DFT results

ilmenite magnesium metastannate
functional: rigid-ion Morse (force field)
cell volume V (hexagonal axes, 30 atoms): 343.6 Å³

thallous sulfide (Tl2S) (space group P-3m1, trigonal)
functional: r²SCAN+rVV10
cell volume V (3 atoms): 90.00 Å³

AlZnAu2Mg (space group P3m1, trigonal)
functional: PBEsol
cell volume V (Z = 1): 89.06 Å³
volume per atom: 17.81 Å³

B2 CoAl (space group Pm-3m, cubic)
functional: PBE
cell volume V (Z = 1): 23.19 Å³

Ga2CuRhLa (space group I-4m2, tetragonal)
functional: r2SCAN
cell volume V (10 atoms): 187.6 Å³

ruthenium aluminide (RuAl) (space group P2/m, monoclinic)
functional: rev-vdW-DF2
cell volume V (Z = 3): 83.22 Å³

PdPtZrSc (space group F-43m, cubic)
functional: PET-OMAD-S (machine-learned potential)
cell volume V (16 atoms): 284.3 Å³

Pd2Pt (space group I4/mmm, tetragonal)
functional: EAM (force field)
cell volume V (6 atoms): 88.10 Å³

YSiB (space group Pmmm, orthorhombic)
functional: r2SCAN
cell volume V: 91.38 Å³
number of atoms in the cell: 6

Al2InN3 (space group Cmc2_1, orthorhombic)
functional: SevenNet-l3i5 (machine-learned potential)
cell volume V (Z = 4): 291.7 Å³

Sn2HfBa3O9 (space group Cmmm, orthorhombic)
functional: PBE
cell volume V: 441.8 Å³
number of formula units Z: 2
volume per atom: 14.73 Å³

PtAgO2 (space group P2/m, monoclinic)
functional: HSE06
cell volume V (Z = 2): 108.2 Å³

AgKRbAs (space group P2_1/m, monoclinic)
functional: HSE06
cell volume V (8 atoms): 256.6 Å³

AlBiTeO6 (space group P312, trigonal)
functional: r2SCAN
cell volume V (Z = 1): 112.0 Å³

AlMoO4 (space group Cmmm)
functional: r2SCAN
cell volume V (Z = 2): 118.7 Å³

lanthanum fluoride sulfide (LaSF) (space group P-6m2, hexagonal)
functional: r2SCAN
cell volume V: 59.76 Å³
number of formula units Z: 1